CsPbBr$_{3}$ in Pnma; a learned potential, harmonic, on a structure that the potential relaxed and DFT didn't; edge ratio ν$_{high}$/ν$_{low}$ of the lowest-lying vibrational band gap predicted by an ML potential (1 for a gapless spectrum): 1; E$_{ZP}$ (ML potential): 13.2 meV per atom; S$_{vib}$ (298 K, MLIP): 281.0 J/(mol K)
Li2CrO2F in P-3m1; harmonic phonons (r2SCAN+U, with PBEsol+U's Born charges); vibrational heat capacity C$_{v}$ at 298 K from r2SCAN+U harmonic phonons: 113.4 J/(mol K)
Hf$_{2}$TaGe$_{2}$ in P4/mbm, element: Ge; a learned potential, harmonic, on a structure that the potential relaxed and DFT didn't; edge ratio ν$_{high}$/ν$_{low}$ of the lowest-lying vibrational band gap predicted by an ML potential (1 for a gapless spectrum): 1.27; E$_{ZP}$ (ML potential): 30.2 meV per atom; S$_{vib}$ (298 K, MLIP): 169.0 J/(mol K); average vibrational frequency of Ge from a machine-learning potential: 212 cm-1; MLIP-predicted per-axis RMS thermal displacement of Ge atoms at 298 K: 0.060 Å
L12 Ni$_{3}$Ge in Pm$\bar{3}$m; PBEsol; lowest Γ-point phonon frequency excluding acoustic modes (imaginary reported as negative): 171.9 cm-1; isotropically averaged linear thermal expansion coefficient (TEC) at 300 K: 11.72 10⁻⁶/K; macroscopic Grüneisen parameter at 300 K: 2.155; C$_{p}$ at 300 K: 95.76 J/(mol K); third-law entropy at 298.15 K: 115.76 J/(mol K)
marcasite FeS$_{2}$; PET-OMAD-S (machine-learned potential); lowest Γ-point phonon frequency excluding acoustic modes (imaginary reported as negative): 199.0 cm-1; isotropically averaged linear thermal expansion coefficient (TEC) at 300 K: 7.505 10⁻⁶/K; macroscopic Grüneisen parameter at 300 K: 1.403; C$_{p}$ at 300 K: 61.83 J/(mol K); third-law entropy at 298.15 K: 52.86 J/(mol K) [expt.: heat capacity 62 J/(mol K) (marcasite), standard entropy 53.9 J/(mol K) (marcasite, 298.15 K); FeS2 (Pa-3): Grüneisen parameter 1.47 (derived from expansion, compressibility and heat capacity); FeS2 (pyrite, Pa-3): linear thermal expansion coefficient 9.25 10⁻⁶/K]
LuCo$_{3}$B$_{2}$ in P6/mmm; PET-OMAD-S (machine-learned potential); isotropically averaged linear thermal expansion coefficient (TEC) at 300 K: 9.723 10⁻⁶/K; macroscopic Grüneisen parameter at 300 K: 1.888; C$_{p}$ at 300 K: 126.66 J/(mol K); third-law entropy at 298.15 K: 145.08 J/(mol K)
Cd3 K2 Rb1 Sb3 in P6̄2m, #189, element: K; PBEsol, harmonic, at constant volume; vibrational heat capacity at 298 K from PBEsol harmonic phonon calculations: 220.5 J/(mol K)
Ti$_{2}$CP in P6$_{3}$/mmc; PBEsol, quasi-harmonic to first order, at constant pressure; isobaric heat capacity C$_{p}$ at 300 K (PBEsol): 80.4 J/(mol K)
LiZrRuSn in F-43m; a learned potential, harmonic, on a structure that the potential relaxed and DFT didn't; edge ratio ν$_{high}$/ν$_{low}$ of the lowest-lying vibrational band gap predicted by an ML potential (1 for a gapless spectrum): 1.96; E$_{ZP}$ (ML potential): 38.2 meV per atom; S$_{vib}$ (298 K, MLIP): 120.4 J/(mol K)
half-Heusler TiPtGe, 3 GPa; PBEsol; lowest Γ-point phonon frequency excluding acoustic modes (imaginary reported as negative): 205.4 cm-1; isotropically averaged linear thermal expansion coefficient (TEC) at 300 K: 6.353 10⁻⁶/K; macroscopic Grüneisen parameter at 300 K: 1.546; C$_{p}$ at 300 K: 69.54 J/(mol K); third-law entropy at 298.15 K: 89.19 J/(mol K)
Re2O5 in Cmmm; a learned potential, harmonic, at constant volume, on a structure that the potential relaxed and DFT didn't; harmonic vibrational heat capacity at T = 298 K using a machine-learning force field (MLFF): 123.9 J/(mol K)
SnSi$_{2}$ in P3m1; PET-OMAD-S (machine-learned potential); lowest Γ-point phonon frequency excluding acoustic modes (imaginary reported as negative): 45.13 cm-1; isotropically averaged linear thermal expansion coefficient (TEC) at 300 K: 3.168 10⁻⁶/K; in-plane (⊥ c) coefficient of linear thermal expansion at 300 K: 3.422 10⁻⁶/K; c-axis coefficient of thermal expansion (CTE) at 300 K: 2.661 10⁻⁶/K; macroscopic Grüneisen parameter at 300 K: 0.416; C$_{p}$ at 300 K: 65.55 J/(mol K)
Li$_{3}$HgTl$_{2}$ in P$\bar{3}$m1; a learned potential, quasi-harmonic to first order, at constant pressure, on a structure that the potential relaxed and DFT didn't; MLIP-predicted specific heat at constant pressure at 300 K: 145.8 J/(mol K)
BaAg$_{2}$S$_{2}$ in P$\bar{3}$m1, element: Ba; PBEsol, harmonic; top-to-bottom frequency ratio of the lowest-lying gap in the PBEsol phonon spectrum (1 when there is no gap): 1.37; zero-point vibrational energy calculated with PBEsol: 24.2 meV per atom; PBEsol vibrational entropy S$_{vib}$ at 298 K: 209.5 J/(mol K); phonon band centre of the Ba sublattice (DFT-PBEsol): 95 cm-1; PBEsol average force constant of barium: 84 N/m; Ba RMS thermal displacement per Cartesian direction at 0 K from PBEsol: 0.0388 Å
NiAs-type RhTe; PET-OMAD-S (machine-learned potential); third-law entropy at 298.15 K: 80.78 J/(mol K)
LiBaInSb2 in I-4m2, element: Ba; PBEsol, harmonic, at constant volume; vibrational heat capacity at 298 K from PBEsol harmonic phonon calculations: 119.5 J/(mol K)